- Sc3Mg2 (space group P4/mmm), (101) surface, ending in ScMg over ScMg and 2 Sc: r²SCAN average surface stress (fxx + fyy)/2 (positive in tension) 1.5 N/m
- Bi3FeO7 (100) (space group P21), terminated by 2 Bi, with O beneath: r2SCAN+U average surface stress (fxx + fyy)/2 (positive in tension) 1.3 N/m
- Pd5SSc (001) (space group P4/mmm), terminated by half a plane of S, with 2 Pd beneath: r²SCAN average surface stress (fxx + fyy)/2 (positive in tension) 1.7 N/m